Calculated properties

According to DFT-r2SCAN, vacancy-ordered double perovskite PtCs2Br6 (space group No. 225) has a bulk modulus B of 12 GPa.

At the DFT-r2SCAN level, monoclinic Co3RuB4 (cobalt ruthenium boride) (space group No. 6) shows a bulk modulus B of 290 GPa.

At the DFT-PBEsol level, orthorhombic MnFe2Co8Ni intermetallic (space group No. 35) (remark: doubtful) shows a bulk modulus B of 210 GPa.

At the DFT-r2SCAN level, argyrodite-type Ag8SiS6 (space group No. 33) shows a bulk modulus B of 50 GPa.

At the r2SCAN+rVV10 level, W3MoSe4S4 (space group P-6m2) shows a bulk modulus B of 56 GPa.

According to DFT-PBEsol, cubic Nb3Fe2Pd intermetallic (space group No. 227) has a bulk modulus B of 204 GPa.

According to rVV10, trigonal WSn3S2Se3 (space group No. 156) has a bulk modulus B of 34 GPa.

According to HISS+SOC, K2GaScO4 (space group P2/m) has a bulk modulus B of 123 GPa.